Tb6OsI10 (P-1) / r²SCAN+rVV10 (remark: 4f levels left out) / energy above the ground-state hull 0.0 meV per atom / volumetric mass density 6.40 g cm⁻³ / formation enthalpy with spin-orbit coupling -1.396 eV atom⁻¹
tetragonal tungsten bronze Ta5LaK2O15 / DFT-r2SCAN / energy above the ground-state hull 0.0 meV per atom / atomization energy per atom 7.00 eV atom⁻¹ / volumetric mass density 7.26 g cm⁻³ / formation enthalpy with spin-orbit coupling -3.172 eV atom⁻¹
Mo3Zn2Ag2O12 (P1, No. 1) / DFT-r2SCAN / energy above the ground-state hull 3 meV per atom / atomization energy per atom 4.87 eV atom⁻¹ / volumetric mass density 5.07 g cm⁻³
Pu2ScCaO8 (Pmmn, No. 59) / DFT-r2SCAN / energy above the ground-state hull 75 meV per atom / atomization energy per atom 6.08 eV atom⁻¹ / volumetric mass density 7.00 g cm⁻³ / formation enthalpy with spin-orbit coupling -3.197 eV atom⁻¹
PaK3F8 (I4/mmm, No. 139) / DFT-r2SCAN / energy above the ground-state hull 0.0 meV per atom / atomization energy per atom 5.00 eV atom⁻¹ / volumetric mass density 4.03 g cm⁻³ / formation enthalpy with spin-orbit coupling -3.675 eV atom⁻¹
Li2CoCO7S (P2_1/m, No. 11) / r²SCAN+U / energy above the ground-state hull 76 meV per atom / volumetric mass density 2.79 g cm⁻³